Computed values

Compound, Space group, Case, Functional, Remark, Result
BaSrCaSeO6, "F-43m, #216", -, r2SCAN, -, vibrational entropy S_vib at T = 50 K 20 J/(mol K); vibrational entropy S_vib at T = 100 K 67 J/(mol K); vibrational entropy S_vib at T = 200 K 154 J/(mol K); vibrational entropy S_vib at T = 298 K 225 J/(mol K); vibrational entropy S_vib at T = 600 K 377 J/(mol K); vibrational entropy S_vib at T = 1000 K 499 J/(mol K)
ScPdGa, "P6_3/mmc, #194", -, r2SCAN, -, energy above hull (E_hull) 7 meV per atom; atomisation energy per atom 4.54 eV per atom; electronic density of states at the Fermi level N(EF) 0.40 per eV per atom; band value of the electronic specific heat coefficient 2.82 mJ/(mol K²); crystal density 7.16 g cm⁻³
ZrVCo, "Amm2, #38", -, r2SCAN, -, energy above hull (E_hull) 61 meV per atom; atomisation energy per atom 5.18 eV per atom; electronic density of states at the Fermi level N(EF) 0.79 per eV per atom; band value of the electronic specific heat coefficient 5.58 mJ/(mol K²); crystal density 7.43 g cm⁻³
Sr2Co3, "P-3m1, #164", -, r²SCAN+rVV10, -, energy above hull (E_hull) 106 meV per atom; atomisation energy per atom 3.67 eV per atom; electronic density of states at the Fermi level N(EF) 0.60 per eV per atom; band value of the electronic specific heat coefficient 7.05 mJ/(mol K²); crystal density 4.59 g cm⁻³
Cu4Ag3Au2, "C2/m, #12", -, r2SCAN, -, energy above hull (E_hull) 73 meV per atom; atomisation energy per atom 3.42 eV per atom; electronic density of states at the Fermi level N(EF) 0.27 per eV per atom; band value of the electronic specific heat coefficient 5.76 mJ/(mol K²); crystal density 12.12 g cm⁻³; formation energy with SOC 0.021 eV per atom
HfVSn2S8, P3m1, +0.5% biaxial strain in the (0001) plane, PBEsol+DMFT, -, electronic specific-heat coefficient γ 59.16 mJ/(mol K²)
Ni3AgAl4, "R3m, #160", "(11-20) facet, 4.1 Å thick film", PBEsol+DMFT, "doubtful: the cells may differ in a second way, such as a distortion that only some of them made, so their differences needn't come from the stated change", electronic specific-heat coefficient γ 56.848 mJ/(mol K²)
V6SiC4, "Cmcm, #63", -, r2SCAN, -, energy above hull (E_hull) 43 meV per atom; atomisation energy per atom 6.36 eV per atom; electronic density of states at the Fermi level N(EF) 0.51 per eV per atom; band value of the electronic specific heat coefficient 13.2 mJ/(mol K²); crystal density 5.67 g cm⁻³
Ta4NiSi, I422, -, r2SCAN, -, energy above hull (E_hull) 0.0 meV per atom; atomisation energy per atom 7.35 eV per atom; electronic density of states at the Fermi level N(EF) 0.46 per eV per atom; band value of the electronic specific heat coefficient 6.48 mJ/(mol K²); crystal density 14.22 g cm⁻³; formation energy with SOC -0.503 eV per atom
La2ScAl2, P4/mbm, -, r2SCAN, -, energy above hull (E_hull) 100 meV per atom; atomisation energy per atom 4.11 eV per atom; electronic density of states at the Fermi level N(EF) 1.13 per eV per atom; band value of the electronic specific heat coefficient 13.30 mJ/(mol K²); crystal density 4.36 g cm⁻³
SrRhPtGe2, "P4/nmm, #129", -, r2SCAN, -, energy above hull (E_hull) 6 meV per atom; atomisation energy per atom 4.98 eV per atom; electronic density of states at the Fermi level N(EF) 0.39 per eV per atom; band value of the electronic specific heat coefficient 4.65 mJ/(mol K²); crystal density 9.20 g cm⁻³; formation energy with SOC -0.838 eV per atom
Ti5Pt3, "P-4m2, #115", -, PBEsol+DMFT, -, electronic specific-heat coefficient γ 16.368 mJ/(mol K²)
NiRu8, "I4/mmm, #139", -, PBEsol+DMFT, -, electronic specific-heat coefficient γ 26.721 mJ/(mol K²)
La2HfIr4Ge3, P-4m2, -, r2SCAN, -, energy above hull (E_hull) 15 meV per atom; atomisation energy per atom 6.36 eV per atom; electronic density of states at the Fermi level N(EF) 0.40 per eV per atom; band value of the electronic specific heat coefficient 9.5 mJ/(mol K²); crystal density 12.38 g cm⁻³; formation energy with SOC -0.910 eV per atom
La6As2Se3S, C2/m, -, r²SCAN+rVV10, -, energy above hull (E_hull) 7 meV per atom; atomisation energy per atom 5.75 eV per atom; electronic density of states at the Fermi level N(EF) 0.41 per eV per atom; band value of the electronic specific heat coefficient 11.6 mJ/(mol K²); crystal density 6.17 g cm⁻³
Hf4FeGa3, Pmm2, -, r2SCAN, -, energy above hull (E_hull) 92 meV per atom; atomisation energy per atom 5.25 eV per atom; electronic density of states at the Fermi level N(EF) 0.61 per eV per atom; band value of the electronic specific heat coefficient 11.60 mJ/(mol K²); crystal density 11.26 g cm⁻³; formation energy with SOC -0.427 eV per atom